Calculated properties

## ordered Hg0.25Cd0.75Te (I-42m)
r2SCAN results
lowest optical phonon at the zone centre (negative if imaginary): 27.82 cm⁻¹
mean linear thermal expansion coefficient at 300 K: 5.756 10⁻⁶/K
mean Grüneisen parameter at 300 K: 0.609
heat capacity at constant pressure at 300 K: 48.98 J/(mol K)
entropy at 298.15 K: 98.82 J/(mol K)

## Al2SSe2 (Imm2)
PBEsol results
lowest optical phonon at the zone centre (negative if imaginary): 84.75 cm⁻¹
mean electronic relative permittivity: 5.797
mean linear thermal expansion coefficient at 300 K: 8.658 10⁻⁶/K
mean Grüneisen parameter at 300 K: 0.500
heat capacity at constant pressure at 300 K: 110.60 J/(mol K)
entropy at 298.15 K: 148.90 J/(mol K)